First-principles data

Compound  Symmetry  Case  Method  Remark  Tensile surface stress τ averaged over in-plane directions [N/m]
Cs$_{2}$KTiF$_{6}$  Immm, #71  (011)-oriented surface, half a layer of K termination above Cs  r2SCAN+U  The ionisation energy lies outside the usual range, so it may be wrong  0.2
BaCo$_{2}$Ge$_{2}$  I4/mmm, #139  (101)-oriented surface, Ge termination above Co  r2SCAN  -  -0.1
BaLa4Cu4FeO13  P4/m  (100) surface, ending in half a plane of Ba over CuO  r2SCAN  -  2.1
Ba$_{4}$Bi$_{2}$O  I4mm, #107  (110)-oriented surface, half a layer of Ba termination above Ba$_{2}$Bi$_{2}$O  r2SCAN+rVV10  -  0.3
EuPdIn$_{2}$  Cmcm, #63  (001)-oriented surface, In termination above EuPd  r2SCAN  -  0.8
HfZrN$_{2}$  R$\bar{3}$m, #166  (10$\bar{1}$4)-oriented surface, HfZrN$_{2}$ termination above HfZrN$_{2}$  r2SCAN  -  4.0
ilmenite-type CuVO$_{3}$  R$\bar{3}$, #148  (20$\bar{2}$5)-oriented surface, 2 O termination above Cu  r2SCAN  -  0.5
CdIn$_{4}$P$_{4}$Se  R3m, #160  (11$\bar{2}$0)-oriented surface, CdIn$_{4}$P$_{4}$Se termination above CdIn$_{4}$P$_{4}$Se  r2SCAN+rVV10  -  0.5
GdNiAl$_{2}$  Cmcm, #63  (010)-oriented surface, Gd termination above 2 Al  r2SCAN  -  0.4
SrPtAuSn$_{2}$  P4/nmm, #129  (001)-oriented surface, half a layer of Au termination above Sn  r2SCAN  -  0.1
NiZnSb  F$\bar{4}$3m, #216  (110)-oriented surface, half a layer of NiZnSb termination above NiZnSb  r2SCAN  -  0.2
GdZnTl  P6$_{3}$/mmc, #194  (10$\bar{1}$0)-oriented surface, ZnTl termination above 2 Gd  r2SCAN  -  2.2
Fe$_{6}$GaSi  P4/mmm, #123  (101)-oriented surface, half a layer of Fe termination above 2 Fe and GaSi  r2SCAN  -  0.7
YZnSn  P63/mmc  (10-10) surface, ending in 0.5 Y (out of 2 Y) over Zn (out of ZnSn), Sn (out of ZnSn), 1.5 Y (out of 2 Y) and ZnSn  r2SCAN  -  0.9
La$_{2}$IrAgZn  P2$_{1}$/m, #11  (100)-oriented surface, Zn termination above Ag  r2SCAN  -  -0.1